{"formula": "Ba24W7O48S", "sg": "Fm-3m", "xc": "r2SCAN", "unit cell volume (Z = 4) [Å³]": 5440}
{"formula": "GaAlCo2Ta8", "sg": "P422", "xc": "r2SCAN", "cell volume V [Å³]": 194.9, "number of atoms in the cell": 12, "volume per atom [Å³]": 16.24}